Calculated properties

Calculations on Sr4Zr3SnO12 (space group P4/m) with SevenNet-0+D3(BJ) (machine-learned potential) yield a unit-cell volume (20 atoms) of 279.4 Å³ and a volume per atom of 13.97 Å³. With SCAN+rVV10, we obtain for cubic iron platinum (space group Pm-3m, cubic) (remark: not the ground state) a unit cell volume (Z = 1) of 27.31 Å³. Calculations on triclinic ZnCo(PO4)(OH) (space group P-1, triclinic) with r²SCAN+U yield a cell volume of 212.2 Å³ and a number of atoms in the cell of 18. With revTPSS, we obtain for tetragonal BaSr2GaO (space group P4/mmm, tetragonal) a unit cell volume (Z = 1) of 141.9 Å³ and a volume per atom of 28.39 Å³. With MACE-MPA-0 (machine-learned potential), we obtain for rhombohedral SrHf3O6 (space group R3m, rhombohedral) a cell volume (hexagonal axes) of 398.6 Å³ and a number of formula units Z of 3. With DFT (PBEsol), we obtain for trigonal SnGe2Se3 (space group P-3m1, trigonal) a conventional cell volume (Z = 1) of 138.2 Å³. With MACE-MPA-0 (machine-learned potential), we obtain for trigonal Sn9Si2C (space group P3m1, trigonal) a volume of the conventional unit cell of 353.4 Å³, a number of atoms in the cell of 12 and a volume per atom of 29.45 Å³. With PET-MAD-S 1.6+D3(BJ) (machine-learned potential), we obtain for orthorhombic Al2B4N5Sb (space group Amm2, orthorhombic) a unit-cell volume (Z = 2) of 318.5 Å³. Calculations on monoclinic FrTi3O6 (space group P2_1/m, monoclinic) with r2SCAN meta-GGA yield a unit cell volume (40 atoms) of 614.4 Å³. Calculations on rock-salt germanium(II) sulfide with DFT (PBE) yield a unit-cell volume (8 atoms) of 160.2 Å³. Calculations on orthorhombic In4TeSeS2 (space group Fmm2, orthorhombic) with DFT (PBEsol) yield a unit cell volume of 856.7 Å³ and a number of atoms in the cell of 32. Calculations on rhombohedral InBP2 (space group R3m, rhombohedral) with PBE+D3 yield a cell volume (hexagonal axes) of 219.5 Å³ and a number of formula units Z of 3. With PET-OMAD-S (machine-learned potential), we obtain for Pb2ZrTiO6 (space group P4mm) a conventional cell volume of 133.9 Å³, a number of atoms in the cell of 10 and a volume per atom of 13.39 Å³. Calculations on triclinic Al2TaO5 (space group P-1, triclinic) with r2SCAN meta-GGA yield a unit cell volume (32 atoms) of 361.9 Å³. Calculations on monoclinic Hf7O10F8 (space group Pc, monoclinic) with HSE06 hybrid DFT yield a unit cell volume of 643.0 Å³ and a number of atoms in the cell of 50. With DFT (PBEsol), we obtain for ε-Ag3Sn (space group Pmmn, orthorhombic) a conventional cell volume (8 atoms) of 145.2 Å³.